| Compound | Space group | Theory | Result |
|---|---|---|---|
| Li8ICl7 | Fm-3m, No. 225 | SevenNet-0 (machine-learned potential) | volume 18.1 Å3/atom |
| RuIrAgCu | P3m1, No. 156 | DFT-r2SCAN | density of states within about 0.2 eV of the Fermi energy 0.740 states/eV per atom; Fermi-surface average of vF 4.841 10⁵ m/s; Drude ħω_p (rms average over x, y and z) 6.289 eV; in-plane Drude plasma frequency 6.835 eV; ħω_p,c 5.022 eV; ρ × λ (directional average) 7.303 10⁻¹⁶ Ω m² |